First-principles data

harmonic phonons (r²SCAN+U, with PBEsol+U's Born charges) gives lithium molybdenum fluoride (Li3MoF6) in No. 146 an ω_upper/ω_lower of the lowest-lying phonon gap (r2SCAN+U, 1 if none) of 1, a zero-point energy (r2SCAN+U) of 55.9 meV atom⁻¹, a vibrational entropy at 298 K (r2SCAN+U) of 214 J/(mol K) and a phonon heat capacity at 298 K in the harmonic approximation (r2SCAN+U) of 206 J/(mol K).